{"formula": "Be1 Br6 Cd2", "sg": "#15", "xc": "r²SCAN+rVV10", "first-neighbor distance r(Be–Br) [Å]": 2.19, "first-neighbor distance r(Cd–Br) [Å]": 2.59}
{"formula": "Sc2Ni2Rh4C", "sg": "I4/mmm", "xc": "DFT-r2SCAN", "first-neighbor distance r(Ni–C) [Å]": 1.91, "first-neighbor distance r(Rh–C) [Å]": 2.03, "first-neighbor distance r(Sc–Rh) [Å]": 2.73}
{"formula": "CaLaPdPt", "sg": "F-43m", "xc": "DFT-r2SCAN", "first-neighbor distance r(Ca–Pd) [Å]": 3.10, "first-neighbor distance r(Ca–Pt) [Å]": 3.10, "first-neighbor distance r(La–Pd) [Å]": 3.10}
{"formula": "Mg1 O1 Y2 Zr1", "sg": "#123", "xc": "DFT-r2SCAN", "first-neighbor distance r(Zr–O) [Å]": 2.27, "first-neighbor distance r(Y–O) [Å]": 2.41, "first-neighbor distance r(Y–Mg) [Å]": 3.30}
{"formula": "Ga3 N3 Nb2 Sc4", "sg": "#15", "xc": "DFT-r2SCAN", "first-neighbor distance r(Nb–N) [Å]": 2.13, "first-neighbor distance r(Sc–N) [Å]": 2.18, "distance between nearest gallium atoms [Å]": 2.75}
{"formula": "Au2 Sb3", "sg": "#166", "xc": "DFT-r2SCAN", "first-neighbor distance r(Au–Sb) [Å]": 2.84}
{"formula": "Cu5 Pd2 Pt1", "sg": "#139", "xc": "DFT-r2SCAN", "distance between nearest copper atoms [Å]": 2.58, "first-neighbor distance r(Pt–Cu) [Å]": 2.58, "first-neighbor distance r(Pd–Cu) [Å]": 2.62}
{"formula": "Ni2SbTe", "sg": "P-6m2", "xc": "DFT-r2SCAN", "distance between nearest nickel atoms [Å]": 2.56, "first-neighbor distance r(Ni–Sb) [Å]": 2.62, "first-neighbor distance r(Ni–Te) [Å]": 2.64}
{"formula": "Ba1 K4 O9 Si3", "sg": "#40", "xc": "DFT-r2SCAN", "first-neighbor distance r(Si–O) [Å]": 1.59, "first-neighbor distance r(Ba–O) [Å]": 2.54, "first-neighbor distance r(K–O) [Å]": 2.63}
{"formula": "Cr1 Te4 Zr1", "sg": "#10", "xc": "r²SCAN+rVV10", "first-neighbor distance r(Cr–Te) [Å]": 2.74, "first-neighbor distance r(Zr–Te) [Å]": 2.86}
{"formula": "C2H8Mn2N2Se2", "sg": "#61", "xc": "r²SCAN+rVV10", "first-neighbor distance r(N–H) [Å]": 1.02, "first-neighbor distance r(H–C) [Å]": 1.10, "first-neighbor distance r(N–Mn) [Å]": 2.17, "first-neighbor distance r(H–Se) [Å]": 2.46}
{"formula": "F1 Sb1 Se2 Sr1", "sg": "#129", "xc": "r²SCAN+rVV10", "first-neighbor distance r(Sr–F) [Å]": 2.48, "first-neighbor distance r(Sb–Se) [Å]": 2.52}
{"formula": "Al1 Cu2 La1 Si1", "sg": "#129", "xc": "DFT-r2SCAN", "first-neighbor distance r(Cu–Si) [Å]": 2.41, "first-neighbor distance r(Cu–Al) [Å]": 2.53, "first-neighbor distance r(La–Si) [Å]": 3.16}
{"formula": "Hf2 Sc8 Zr1", "sg": "#12", "xc": "DFT-r2SCAN", "distance between nearest scandium atoms [Å]": 3.10, "first-neighbor distance r(Sc–Hf) [Å]": 3.16, "first-neighbor distance r(Sc–Zr) [Å]": 3.18}
{"formula": "LaRhAl", "sg": "Pnma", "xc": "DFT-r2SCAN", "first-neighbor distance r(Rh–Al) [Å]": 2.62, "first-neighbor distance r(La–Rh) [Å]": 2.73}
{"formula": "Li5 O6 Pu1", "sg": "#12", "xc": "r²SCAN+U", "first-neighbor distance r(Pu–O) [Å]": 1.96, "first-neighbor distance r(Li–O) [Å]": 2.09}